Simulation summary

* rhombohedral CsGeBr3 in R3m, #160: DFT-HSE06 high-frequency dielectric constant 4.80, RI 2.19, birefringence Δn 0.027, electronic zero-frequency reflectivity R(0) 0.139, clamped-ion polarisability 23.2 Å³ per formula unit
* monoclinic ZrO2, migration of the Hf_Zr–V_Zr pair, net charge -4: RPA+ on HSE06's orbitals (remark: this method missed its lab check) E_m along [0 0 1] 2.94 eV
* Nb10Si7 in P-31m, #162: DFT-r2SCAN closest Nb–Si contact distance 2.46 angstrom, NN Nb–Nb separation 2.66 angstrom
* CrRh3Ir6 in P21/m, #11: DFT-r2SCAN Cr 3d orbital occupancy per atom 5.0, centroid of the occupied Cr 3d PDOS (E_F = 0) -2.44 eV, Rh 4d orbital occupancy per atom 8.2, centroid of the occupied Rh 4d PDOS (E_F = 0) -3.30 eV, Ir 5d orbital occupancy per atom 7.8, centroid of the occupied Ir 5d PDOS (E_F = 0) -3.74 eV